Calculated properties

* Ca2CuGe2 [C2/m]: r²SCAN modulus of elasticity in shear 44 GPa, Young's modulus 107 GPa
* AuAl [Pnma]: r²SCAN C44 87.1 GPa, C55 23.2 GPa, C66 54.9 GPa